## Hf3VS4Se4 [Pm]
TM results
remark: another spin order may be lower
net moment per formula unit: 1.07 μB

## RbNa5Be8O11 [P-1]
DFT-r2SCAN results
net moment per formula unit: 0.00 μB

## FeSi (iron monosilicide) [P63/mmc]
DFT-r2SCAN results
remark: another spin order may be lower
net moment per formula unit: 2.04 μB

## RuW7Si16O48 [C2]
r2SCAN+U results
remark: the magnetic order is undecided
net moment per formula unit: 12.00 μB

## A15 Nb3Au
DFT-PBE results
net moment per formula unit: 0.00 μB

## NaC4 [Immm]
r2SCAN+rVV10 results
net moment per formula unit: 0.00 μB

## V5Si3C Nowotny phase
DFT-r2SCAN results
net moment per formula unit: 0.00 μB

## Ti2Ta8Ru [C2/m]
DFT-r2SCAN results
net moment per formula unit: 0.00 μB

## TiMnRuSn [I-4m2]
DFT-r2SCAN results
net moment per formula unit: 0.00 μB

## AuSi31 [Cm]
DFT-r2SCAN results
net moment per formula unit: 0.00 μB

## CrNbSe2O10 [P4]
DFT-PBE results
remark: another spin order may be lower
net moment per formula unit: 1.92 μB

## TiTaMo [C2/m]
DFT-r2SCAN results
net moment per formula unit: 0.00 μB